Computed values

r2SCAN with spin–orbit coupling run on Cd₅ZnO₆ in C2/m, No. 12, hole carriers (remark: The undoped crystal's own electrons and holes change the coefficient by 10 μV/K or more up to 10¹⁹ per cm³ at 300 K, up to 10²⁰ at 600 K and up to 10²⁰ at 900 K, and the second set's often at heavier doping and lower temperature too. Those values, of which some even have their sign reversed, hang on the gap, and on giving electrons and holes the same relaxation time. r2SCAN usually makes a gap too narrow. HSE06 gives these bands a gap of 1.02 eV) finished: S at carrier concentration 1e+18 cm⁻³ and T = 900 K = -58 μV K⁻¹, S at carrier concentration 1e+19 cm⁻³ and T = 900 K = -40 μV K⁻¹, S at carrier concentration 1e+20 cm⁻³ and T = 900 K = 177 μV K⁻¹, S at carrier concentration 1e+21 cm⁻³ and T = 900 K = 265 μV K⁻¹
r2SCAN with spin–orbit coupling run on YAgMgTe₃ in P2₁/m, No. 11, n-type carriers (remark: The undoped crystal's own electrons and holes change the coefficient by 10 μV/K or more up to 10¹⁹ per cm³ at 900 K, and the second set's often at heavier doping and lower temperature too. Those values hang on the gap, and on giving electrons and holes the same relaxation time. r2SCAN usually makes a gap too narrow. HSE06 gives these bands a gap of 0.89 eV) finished: S at carrier concentration 1e+18 cm⁻³ and T = 900 K = -289 μV K⁻¹, S at carrier concentration 1e+19 cm⁻³ and T = 900 K = -333 μV K⁻¹, S at carrier concentration 1e+20 cm⁻³ and T = 900 K = -156 μV K⁻¹